With r²SCAN, we obtain for PbAgPr [#186] a bulk modulus of 66 GPa. Calculations on KCu2H3S2O10 [C2/m] with r²SCAN yield a bulk modulus of 55 GPa. Calculations on Li7P3S11 [#2] with r²SCAN yield a bulk modulus of 25 GPa. With PET-OMat-S (machine-learned potential), we obtain for Mn7Nb6 [#166] a bulk modulus of 179 GPa. With r²SCAN, we obtain for Cu3Li4 [#191] a bulk modulus of 48 GPa. Calculations on B6O3N4 [#176] with r²SCAN yield a bulk modulus of 99 GPa. With r²SCAN, we obtain for AlWFe2 [#225] a bulk modulus of 187 GPa. With PET-OMat-S (machine-learned potential), we obtain for CoCu2Ba2O2Se2 [#139] (remark: doubtful: it relaxed to a cell whose proportions differ from the given one's by over 8%) a bulk modulus of 71 GPa.